PBEsol+DMFT run on Sr2CuN2O8 (space group C2/m, no. 12) finished: highest long-lived on-site d-electron moment in the paramagnetic (PM) phase = 0.837 μB, largest instantaneous d-shell magnetic moment = 0.930 μB
PBEsol+DMFT run on Nb2IrRh (space group P4/mmm, no. 123) finished: highest long-lived on-site d-electron moment in the paramagnetic (PM) phase = 0.143 μB, largest instantaneous d-shell magnetic moment = 1.723 μB
PBEsol+DMFT run on RhCu2Al4 (space group Cmmm, no. 65), Ag_Cu center, 1 in every 8 substituted finished: highest long-lived on-site d-electron moment in the paramagnetic (PM) phase = 0.036 μB, largest instantaneous d-shell magnetic moment = 1.089 μB
PBEsol+DMFT run on Ba2RuN2 (space group I4/mmm, no. 139) finished: highest long-lived on-site d-electron moment in the paramagnetic (PM) phase = 0.041 μB, largest instantaneous d-shell magnetic moment = 1.332 μB
PBEsol+DMFT run on PdSiS4 (space group C2/m, no. 12) finished: highest long-lived on-site d-electron moment in the paramagnetic (PM) phase = 0.000 μB, largest instantaneous d-shell magnetic moment = 0.991 μB
PBEsol+DMFT run on CaRh3GaGe (space group P-6m2, no. 187) finished: highest long-lived on-site d-electron moment in the paramagnetic (PM) phase = 0.047 μB, largest instantaneous d-shell magnetic moment = 1.136 μB, ratio of the quasiparticle effective mass to the band mass = 1.093
PBEsol+DMFT run on CrTi2ZrN4 (space group R3m, no. 160) finished: highest long-lived on-site d-electron moment in the paramagnetic (PM) phase = 1.933 μB, largest instantaneous d-shell magnetic moment = 2.457 μB
PBEsol+DMFT run on VRu3, (111) slab, ca. 9 Å thick, outermost ruthenium exchanged for iridium finished: highest long-lived on-site d-electron moment in the paramagnetic (PM) phase = 0.180 μB, largest instantaneous d-shell magnetic moment = 1.862 μB, ratio of the quasiparticle effective mass to the band mass = 1.129
PBEsol+DMFT run on TiFe2Co2Au (space group Imm2, no. 44), biaxially strained by +2% in the (001) plane, cell otherwise fixed finished: highest long-lived on-site d-electron moment in the paramagnetic (PM) phase = 1.995 μB, largest instantaneous d-shell magnetic moment = 2.450 μB
PBEsol+DMFT run on SrMnIrP2 (space group I-4m2, no. 119) finished: highest long-lived on-site d-electron moment in the paramagnetic (PM) phase = 0.613 μB, largest instantaneous d-shell magnetic moment = 2.025 μB, ratio of the quasiparticle effective mass to the band mass = 1.482
PBEsol+DMFT run on CaMgCo4 (space group F-43m) finished: highest long-lived on-site d-electron moment in the paramagnetic (PM) phase = 0.686 μB, largest instantaneous d-shell magnetic moment = 1.515 μB, ratio of the quasiparticle effective mass to the band mass = 2.373
PBEsol+DMFT run on TiAuAg (space group I4mm, no. 107) finished: highest long-lived on-site d-electron moment in the paramagnetic (PM) phase = 0.497 μB, largest instantaneous d-shell magnetic moment = 1.726 μB, ratio of the quasiparticle effective mass to the band mass = 1.589
PBEsol+DMFT run on CrB2 (space group R-3m, no. 166), under biaxial strain of +2.4% in the (10-10) plane finished: highest long-lived on-site d-electron moment in the paramagnetic (PM) phase = 0.190 μB, largest instantaneous d-shell magnetic moment = 1.887 μB, ratio of the quasiparticle effective mass to the band mass = 1.237
PBEsol+DMFT run on FeO (space group I4/mmm, no. 139), at the lattice parameters of FeN finished: highest long-lived on-site d-electron moment in the paramagnetic (PM) phase = 3.778 μB, largest instantaneous d-shell magnetic moment = 3.807 μB
PBEsol+DMFT run on Ag6NiF8 (space group R-3, no. 148), neutral He_i center, 30-atom host supercell finished: highest long-lived on-site d-electron moment in the paramagnetic (PM) phase = 1.920 μB, largest instantaneous d-shell magnetic moment = 1.941 μB
PBEsol+DMFT run on TiCu2Al (space group Fm-3m) finished: highest long-lived on-site d-electron moment in the paramagnetic (PM) phase = 0.139 μB, largest instantaneous d-shell magnetic moment = 1.659 μB, ratio of the quasiparticle effective mass to the band mass = 1.145
PBEsol+DMFT run on beta-MnB, under biaxial strain of -0.75% in the (010) plane finished: highest long-lived on-site d-electron moment in the paramagnetic (PM) phase = 1.211 μB, largest instantaneous d-shell magnetic moment = 2.215 μB, ratio of the quasiparticle effective mass to the band mass = 2.959
PBEsol+DMFT run on LuCoNiAs2 (space group P4/nmm) finished: highest long-lived on-site d-electron moment in the paramagnetic (PM) phase = 0.109 μB, largest instantaneous d-shell magnetic moment = 1.343 μB, ratio of the quasiparticle effective mass to the band mass = 1.236
PBEsol+DMFT run on Pt3Rh (space group Pm-3m, no. 221) finished: highest long-lived on-site d-electron moment in the paramagnetic (PM) phase = 0.256 μB, largest instantaneous d-shell magnetic moment = 1.297 μB, ratio of the quasiparticle effective mass to the band mass = 1.100
PBEsol+DMFT run on Ba2LuRuO6 (space group Fm-3m), started as R-3 (remark: not the ground state) finished: highest long-lived on-site d-electron moment in the paramagnetic (PM) phase = 2.346 μB, largest instantaneous d-shell magnetic moment = 2.664 μB
PBEsol+DMFT run on Cr2NbMoN4 (space group P3m1, no. 156), neutral V_Cr center (site 2 of 2), 32-atom host supercell finished: highest long-lived on-site d-electron moment in the paramagnetic (PM) phase = 2.017 μB, largest instantaneous d-shell magnetic moment = 2.547 μB
PBEsol+DMFT run on LaRu2GeSi (space group I4mm), +2.25% biaxial strain in the (001) plane finished: highest long-lived on-site d-electron moment in the paramagnetic (PM) phase = 0.057 μB, largest instantaneous d-shell magnetic moment = 1.455 μB, ratio of the quasiparticle effective mass to the band mass = 1.079
PBEsol+DMFT run on Ir2Co3PtAl2 (space group Pmmm, no. 47), under biaxial strain of -0.5% in the (001) plane finished: highest long-lived on-site d-electron moment in the paramagnetic (PM) phase = 0.756 μB, largest instantaneous d-shell magnetic moment = 1.608 μB, ratio of the quasiparticle effective mass to the band mass = 1.800
PBEsol+DMFT run on VTaCS2 (space group P3m1, no. 156) finished: highest long-lived on-site d-electron moment in the paramagnetic (PM) phase = 0.089 μB, largest instantaneous d-shell magnetic moment = 1.764 μB, ratio of the quasiparticle effective mass to the band mass = 1.119
PBEsol+DMFT run on Ti6HfTa2In3 (space group Cmmm, no. 65) finished: highest long-lived on-site d-electron moment in the paramagnetic (PM) phase = 0.196 μB, largest instantaneous d-shell magnetic moment = 1.654 μB, ratio of the quasiparticle effective mass to the band mass = 1.143
PBEsol+DMFT run on Ti2MoCu (space group Fm-3m, no. 225) finished: highest long-lived on-site d-electron moment in the paramagnetic (PM) phase = 0.107 μB, largest instantaneous d-shell magnetic moment = 1.699 μB, ratio of the quasiparticle effective mass to the band mass = 1.129
PBEsol+DMFT run on CuCdHgAs2O8 (space group P1, no. 1) finished: highest long-lived on-site d-electron moment in the paramagnetic (PM) phase = 0.854 μB, largest instantaneous d-shell magnetic moment = 0.938 μB
PBEsol+DMFT run on Mg6Rh2Pt (space group P-3m1, no. 164), under biaxial strain of +2% in the (0001) plane finished: highest long-lived on-site d-electron moment in the paramagnetic (PM) phase = 0.021 μB, largest instantaneous d-shell magnetic moment = 0.947 μB, ratio of the quasiparticle effective mass to the band mass = 1.040
PBEsol+DMFT run on YMn2P2 (space group I4/mmm, no. 139) finished: highest long-lived on-site d-electron moment in the paramagnetic (PM) phase = 0.660 μB, largest instantaneous d-shell magnetic moment = 1.979 μB, ratio of the quasiparticle effective mass to the band mass = 1.724
PBEsol+DMFT run on CoNi2Ga (space group P4/mmm), -3% biaxial strain in the (001) plane, other dimensions held finished: highest long-lived on-site d-electron moment in the paramagnetic (PM) phase = 0.830 μB, largest instantaneous d-shell magnetic moment = 1.551 μB, ratio of the quasiparticle effective mass to the band mass = 2.126
PBEsol+DMFT run on Mn3Pt5 (space group P4/mmm, no. 123) (remark: not the ground state) finished: highest long-lived on-site d-electron moment in the paramagnetic (PM) phase = 3.938 μB, largest instantaneous d-shell magnetic moment = 4.047 μB
PBEsol+DMFT run on VN (space group I4/mmm), on the lattice of MnN finished: highest long-lived on-site d-electron moment in the paramagnetic (PM) phase = 0.531 μB, largest instantaneous d-shell magnetic moment = 1.821 μB, ratio of the quasiparticle effective mass to the band mass = 1.708